First-principles data

## hexagonal AuThSi [P$\bar{6}$m2]
PBEsol, harmonic results
lowest non-acoustic phonon frequency at Γ using the PBEsol functional (negative values denote imaginary modes): 37 1/cm
highest Γ-point phonon frequency without LO-TO splitting (PBEsol): 322 1/cm
lowest cell-doubling zone-boundary phonon frequency from PBEsol (imaginary frequencies given as negative): 39 1/cm
most negative phonon frequency (PBEsol, 0 if no imaginary modes): 0 1/cm
maximum phonon frequency (PBEsol): 352 1/cm
⟨ω$_{ph}$⟩ from PBEsol: 148 1/cm

## AuInSnTe4 [I-4]
r²SCAN+rVV10, averaged at 300 K results
⟨m$_{h}$*⟩: 0.38 mₑ

## tetragonal ordered AuGa$_{0.5}$Al$_{1.5}$ [P$\bar{4}$m2]
r2SCAN results
volumetric mass density: 8.30 g/cm3
decomposition energy ΔE$_{d}$ (compound minus competing phases): 5 meV/atom
E$_{coh}$ per atom: 3.82 eV atom⁻¹
DOS(E$_{F}$): 0.28 per eV per atom

## triclinic LaBr$_{4}$O$_{4}$Cl [P$\bar{1}$]
PBEsol, on the structure from r²SCAN+rVV10 results
electronic part of the relative permittivity from the PBEsol functional: 4.75

## trigonal InBP$_{2}$ [P3m1]
PET-OMAD-S (machine-learned potential) results
atomic volume: 18 Å3/atom

## Ge2SbScSe5, sheet, two layers, turned 180°, Se over a deeper Se
rev-vdW-DF2 results
computed energy gap: 0.0 eV

## VLiSi$_{2}$O$_{6}$ pyroxene
r²SCAN+U results
volumetric mass density: 3.36 g/cm3
decomposition energy ΔE$_{d}$ (compound minus competing phases): -14 meV/atom

## orthorhombic KAgCl$_{2}$ (potassium dichloroargentate) [Pmn2$_{1}$]
r2SCAN results
static dielectric constant κ: 7

## orthorhombic Bi$_{2}$Rb$_{2}$Cl$_{5}$F$_{3}$ [Amm2]
r²SCAN+rVV10 results
magnetic moment: 0.0 μB/atom

## monoclinic ordered Ba$_{0.5}$Sr$_{0.5}$TiO$_{3}$ [Cm]
HSE06 results
electronic contribution to the dielectric constant: 4.83
min. optical phonon freq. (Γ point): 102 1/cm
highest Γ-point phonon frequency including LO–TO splitting: 813 1/cm
mean polar phonon frequency: 165 1/cm
lab value: Ba0.5Sr0.5TiO3 (alloy, Pm-3m): electronic permittivity 5.43 (298 K, square of refractive index, film deposited at 25% OMR, refractive index squared)

## Ga2SbP [P-4m2]
PET-OMAD-S (machine-learned potential) results
bulk elastic modulus: 61 GPa

## alpha-tin(II) sulfide [Pnma]
r2SCAN results
volumetric mass density: 4.91 g/cm3
decomposition energy ΔE$_{d}$ (compound minus competing phases): 11 meV/atom
E$_{coh}$ per atom: 3.56 eV atom⁻¹
lab value: density 5.22 g/cm³ (orthorhombic, 298 K), cohesive energy 682 kJ/mol (heats of formation)